First-principles data

VPt12Sn3 (P4/mmm, tetragonal) / r2SCAN meta-GGA / V-site μ_spin magnitude (incl. SOC): 1.48 μB / total spin magnetic moment with spin-orbit coupling: 1.30 μB per formula unit
CdSiP2 (I-42d) / PBE+D3 / isotropic shear modulus: 39.4 GPa / aggregate Young's modulus: 102 GPa / Poisson's ratio of a randomly oriented polycrystal: 0.293 / C11: 123 GPa / C12: 60.4 GPa / C13: 67.2 GPa
RbAuS3 (C2/c, monoclinic) / r²SCAN+rVV10 shifted to the HSE06 gap / zero-frequency electronic refractive index: 2.29 / optical permittivity ε_opt: 5.24 / refractive index n (λ = 589 nm): 2.44 / long-wavelength Δn: 0.368 / birefringence (λ = 589 nm): 0.459 / Abbe number: 9.7
CaSO4 (P6422) / r2SCAN meta-GGA / C11: 110 GPa / C12: 38.5 GPa / C13: 37.9 GPa / C33: 152 GPa / C44: 33.9 GPa
ScPt5 (C2/m) / r2SCAN meta-GGA / Im ε_inter at ħω = 0.5 eV: 114 / Im ε_inter at ħω = 0.75 eV: 65 / Im ε_inter at ħω = 1 eV: 47 / Im ε_inter at ħω = 1.25 eV: 37 / Im ε_inter at ħω = 1.5 eV: 33 / Im ε_inter at ħω = 2 eV: 24
Ga2TiF8 (C2/m, monoclinic) / r²SCAN+U shifted to the HSE06 gap / zero-frequency electronic refractive index: 1.70 / optical permittivity ε_opt: 2.90 / refractive index n (λ = 589 nm): 1.77 / long-wavelength Δn: 0.109 / birefringence (λ = 589 nm): 0.187 / Abbe number: 11
Zr8O3N2(001) surface (C2/m, monoclinic) / r2SCAN meta-GGA / γ_surf: 1.78 J/m2
Cd4HgSe5 (R3m) / r2SCAN meta-GGA / lowest q = 0 optical phonon frequency ν_opt (minus sign if imaginary): 19.02 cm-1
SrP2 (P21/c, monoclinic), conduction electrons / HSE06 + SOC / peak relaxation-time-normalized power factor at 600 K: 16 ×10¹⁰ W/(m K² s) / peak relaxation-time-normalized power factor at 900 K: 27 ×10¹⁰ W/(m K² s)
ordered Na1.5Li0.5USe3 (C2/m, monoclinic) / r²SCAN+rVV10 / net magnetization: 0.33 μ_B/atom
15R-silicon carbide / GW (G0W0 from r²SCAN) / calculated min. direct gap: 4.63 eV / Z_VBM: 0.80 / spectral weight of the quasiparticle peak at the CBM: 0.83; vs experiment: SiC (cubic, F-43m): smallest direct gap = 6.0 eV (300 K)
Na2Rh2US6 (C2/m) / r2SCAN meta-GGA / calculated min. direct gap: 0.33 eV / bandgap calculated with spin–orbit coupling (SOC): 0.23 eV
Sr2LaSe3 (P-3m1, trigonal) / r²SCAN+rVV10 / electronic density of states at the Fermi level N(EF): 0.29 per eV per atom
CaIrZnAl (C2/m, monoclinic) / r2SCAN meta-GGA / modulus of rigidity (G): 30.8 GPa / Young's modulus (Y): 78.3 GPa / Poisson's ratio: 0.27 / density: 6.87 g/cm³ / bulk modulus of elasticity: 55.2 GPa / universal elastic anisotropy index: 0.42
lanthanum copper oxysulfide (LaCuOS) (P4/nmm, tetragonal) / r²SCAN0 / formation energy from the elements: -2.41 eV/atom
C10H13NO (P21, monoclinic) / r²SCAN+rVV10 / E_above_hull: 112 meV per atom / cohesive energy Ec: 4.78 eV/atom / density: 1.22 g/cm³